Calculated properties

1. Cmc21 Bi2SiO5(100) on Pa-3 PtP2(110): r2SCAN+rVV10 work of separation 1.91 J/m², shortest distance across 1.54 Å